{"formula": "aluminum nitride", "case": "(21-30) surface", "xc": "r2SCAN", "surface formation energy [J/m^2]": 2.53}
{"formula": "Sc2Rh6B", "sg": "Fm-3m", "case": "(111) surface, 9.1-Å-thick slab", "xc": "r2SCAN", "surface formation energy [J/m^2]": 2.26}
{"formula": "NaSbTe2", "sg": "Fd-3m", "case": "(110) surface", "xc": "r2SCAN+rVV10", "surface formation energy [J/m^2]": 0.41}
{"formula": "ZrMoGe", "sg": "Pnma", "case": "(100) surface, 14.0-Å-thick slab", "xc": "PBEsol", "surface formation energy [J/m^2]": 2.88}
{"formula": "Ni11GaGe6O24", "sg": "P-3m1", "case": "(10-10) surface", "xc": "r2SCAN", "surface formation energy [J/m^2]": 1.34}
{"formula": "Sc6IrSb2", "sg": "P-62m", "case": "(10-10) surface, 6.6-Å-thick slab", "xc": "r2SCAN+SOC", "remark": "doubtful: it includes the strain energy of another functional's geometry", "surface formation energy [J/m^2]": 1.05}
{"formula": "tellurium trioxide", "sg": "Pnna", "case": "(010) surface, terminated by a half-occupied layer of O, with O and Te beneath", "xc": "r2SCAN", "surface formation energy [J/m^2]": 0.91}
{"formula": "Sr3Ga2SnGe3O14", "sg": "P321", "case": "(02-21) surface", "xc": "r2SCAN", "surface formation energy [J/m^2]": 1.21}
{"formula": "NbV2", "sg": "Fd-3m", "case": "(100) surface", "xc": "r2SCAN+rVV10", "surface formation energy [J/m^2]": 3.06}
{"formula": "Cr2SnTeO8", "sg": "Cmmm", "case": "(010) surface, ending in 2 O over Cr2SnTeO4", "xc": "r2SCAN+U", "surface formation energy [J/m^2]": 0.91}
{"formula": "Tb3InS6", "sg": "Pnnm", "case": "(010) surface, Tb-terminated, with S and S beneath", "xc": "r2SCAN", "surface formation energy [J/m^2]": 0.94}
{"formula": "TiFe14Si", "sg": "Cmmm", "case": "(010) surface", "xc": "r2SCAN", "surface formation energy [J/m^2]": 2.41}
{"formula": "calcium zirconium oxide", "sg": "R-3", "case": "(0001) surface", "xc": "r2SCAN", "surface formation energy [J/m^2]": 0.99}
{"formula": "Ti2Pd2In", "sg": "P4/mbm", "case": "(211) surface", "xc": "r2SCAN", "surface formation energy [J/m^2]": 1.62}
{"formula": "Al2VO4", "sg": "Imma", "case": "(121) surface", "xc": "r2SCAN", "remark": "may be polar", "surface formation energy [J/m^2]": 1.67}
{"formula": "Rh2VIn", "sg": "Fm-3m", "case": "(211) surface", "xc": "r2SCAN", "surface formation energy [J/m^2]": 1.75}